According to r2SCAN, SrAgAs (P63/mmc) has a thermal pressure coefficient along the a axis at room temperature of 2.9 MPa/K, a temperature derivative of thermal pressure in the b direction at room temperature of 2.9 MPa/K and a temperature derivative of thermal pressure in the c direction at room temperature of 2.0 MPa/K.